## SnMo(PO₄)₂ (space group C2/m)
r²SCAN+U results
a-axis electron effective mass: 5.5 m_e
conduction-band effective mass along b: 13 m_e